Computed values

| Compound | Space group | Case | Functional | Remark | Result |
|---|---|---|---|---|---|
| In4S4Si | Cc, monoclinic | +1% [010] uniaxial strain | GGA-PBEsol | - | directionally averaged hole effective mass (harmonic mean) 0.277 m₀; ΔE vs. the undeformed cell 0.178 meV per atom; uniaxial stress (+ tensile, − compressive) 0.257 GPa |
| AlAsSeSi | P3m1, trigonal | - | SCAN+rVV10 | - | directionally averaged hole effective mass (harmonic mean) 0.390 m₀ |
| SiGe | P3m1 | - | M11-L | - | directionally averaged hole effective mass (harmonic mean) 0.177 m₀ |
| ordered RbBa0.5Sr0.5I3 | R3, rhombohedral | - | r2SCAN meta-GGA | - | directionally averaged hole effective mass (harmonic mean) 1.096 m₀; highest Gamma-point phonon wavenumber of the calculated cell 117.9 cm^-1 |
| SnGeSeTe | R3m | - | vdW-DF3-opt1 | doubtful: the gap is so narrow that the bands may be inverted | directionally averaged hole effective mass (harmonic mean) 0.253 m₀ |
| NbO8ScSi2 | I-4m2, tetragonal | - | r2SCAN meta-GGA | - | directionally averaged hole effective mass (harmonic mean) 2.444 m₀ |
| BeSe2TeZn2 | P3m1, trigonal | (10-10)-plane biaxial strain: +0.75% | GGA-PBEsol | - | directionally averaged hole effective mass (harmonic mean) 0.294 m₀; ΔE vs. the undeformed cell 0.854 meV per atom; mean in-plane stress σ_∥ (positive = tensile) 0.891 GPa |
| ordered W0.4Mo0.6S0.4Se1.6 | Cm, monoclinic | two-dimensional crystal, 2L | rVV10 | - | directionally averaged hole effective mass (harmonic mean) 1.204 m₀ |
| Sr3ZnO4 | Cmmm | - | DFT-LDA | doubtful | directionally averaged hole effective mass (harmonic mean) 0.839 m₀ |
| ordered Sr0.75Ca0.25Br2 | I4/mmm, tetragonal | - | r2SCAN meta-GGA | doubtful | directionally averaged hole effective mass (harmonic mean) 0.831 m₀ |
| AsO3Sc | R3m, rhombohedral | - | GGA-PBEsol | - | directionally averaged hole effective mass (harmonic mean) 1.806 m₀; arithmetic mean of the Voigt and Reuss shear moduli 30.89 GPa; polycrystalline Young's modulus (Hill) 83.16 GPa; elastic stiffness constant C11 181.1 GPa; elastic stiffness constant C12 105.2 GPa; elastic stiffness constant C13 54.78 GPa |
| orthorhombic AgCNS | Pnnm | - | rSCAN | - | directionally averaged hole effective mass (harmonic mean) 0.902 m₀ |